## Pb₂TiPoO₆ [C2/m]
HSE06 results
unit cell volume: 279.8 Å³
number of atoms in the cell: 20

## BiRe2O6 [C2/c]
PBE results
unit-cell volume (Z = 4): 451.1 Å³

## Sr2Pd2Zn3 [C2/m]
r2SCAN results
unit-cell volume (Z = 2): 305.2 Å³
volume per atom: 21.80 Å³

## Ba₂Ag₅BiSe₅S [Cm]
SevenNet-0 (machine-learned potential) results
cell volume: 745.4 Å³
number of atoms in the cell: 28

## TlGeCl₃ [P2₁/m]
r2SCAN+rVV10 results
cell volume V: 278.9 Å³
number of atoms in the cell: 10

## NaScCr₂O₈ [C2/m]
r2SCAN results
volume of the conventional unit cell (24 atoms): 338.9 Å³
volume per atom: 14.12 Å³

## ZrAgGa [I4mm]
LDA results
unit cell volume: 102.2 Å³
number of formula units Z: 2

## AgCu₂Al₄ [Cmmm]
r2SCAN+SOC results
unit cell volume: 212.2 Å³
number of atoms in the cell: 14

## Na₂In₃Br₂Cl₃ [Cm]
PET-MAD-S 1.6 (machine-learned potential) results
cell volume V: 594.2 Å³
number of atoms in the cell: 20
volume per atom: 29.71 Å³

## TaIO₅ [Pma2]
r2SCAN results
cell volume V: 201.9 Å³
number of atoms in the cell: 14
volume per atom: 14.42 Å³

## SnGe₂SiSe₈ [P-4]
HISS results
volume of the conventional unit cell: 341.6 Å³
number of formula units Z: 1
volume per atom: 28.47 Å³

## rock-salt InN
PET-MAD-S 1.6 (machine-learned potential) results
volume of the unit cell: 100.7 Å³
number of formula units Z: 4

## CdMg₂O₃ [P-3m1]
rSCAN results
unit cell volume: 63.22 Å³
number of formula units Z: 1

## Lu2BrClI4 [Pm]
r2SCAN+D3(BJ) results
volume of the unit cell: 286.1 Å³
number of formula units Z: 1

## BaSrZnAs₂ [Cmc2₁]
PET-OMat-S (machine-learned potential) results
cell volume: 592.4 Å³
number of formula units Z: 4

## Ni₆IrZn₃Ga₂ [Pmmm]
r2SCAN results
cell volume V (Z = 1): 142.1 Å³

## GdWNiB₆ [Imm2]
r2SCAN results
volume of the conventional unit cell (Z = 2): 176.2 Å³
volume per atom: 9.790 Å³

## Ge3Si7 [Cm]
SevenNet-l3i5 (machine-learned potential) results
unit cell volume (20 atoms): 426.7 Å³
volume per atom: 21.33 Å³

## Cd₃Zn₂Te₅ [R3m]
Stillinger-Weber (force field) results
volume of the unit cell (hexagonal axes): 947.2 Å³
number of formula units Z: 3
volume per atom: 31.57 Å³

## Ag₂ZnGeTe₄ [I-42m]
HSE12s results
unit-cell volume (Z = 2): 494.7 Å³
volume per atom: 30.92 Å³

## CsCl-type RbI
LDA results
conventional cell volume: 76.69 Å³
number of formula units Z: 1

## KBiO2 [R-3m]
PBEsol results
unit-cell volume (hexagonal axes): 206.3 Å³
number of atoms in the cell: 12

## Au₃Cu₈ [C2/m]
PET-OMat-S (machine-learned potential) results
unit cell volume (Z = 2): 298.3 Å³

## Ba₂NF [R-3m]
r2SCAN results
unit-cell volume (hexagonal axes, 12 atoms): 275.2 Å³

## LiNbO3-type ZnTiO₃ [R3c]
r2SCAN results
unit cell volume (hexagonal axes): 307.5 Å³
number of atoms in the cell: 30

## Sr5Tl3H [I4/mcm]
r2SCAN results
unit-cell volume: 1220 Å³
number of formula units Z: 4

## orthorhombic BiNiO3 [Pnma]
LDA results
volume of the conventional unit cell: 213.7 Å³
number of atoms in the cell: 20

## Dy₂O₃ [P3m1]
r2SCAN results
cell volume: 674.0 Å³
number of atoms in the cell: 50
volume per atom: 13.48 Å³

## C8H14O6Te2 [P-1]
rVV10 results
conventional cell volume (Z = 1): 286.1 Å³
volume per atom: 9.536 Å³

## Al₂Se₃ [Imm2]
PET-MAD-S 1.6 (machine-learned potential) results
unit-cell volume: 252.9 Å³
number of atoms in the cell: 10

## MgHf4N5 [I4/m]
r2SCAN results
unit cell volume: 226.8 Å³
number of atoms in the cell: 20
volume per atom: 11.34 Å³

## ZnF2 [C2/m]
r2SCAN results
unit cell volume (18 atoms): 215.6 Å³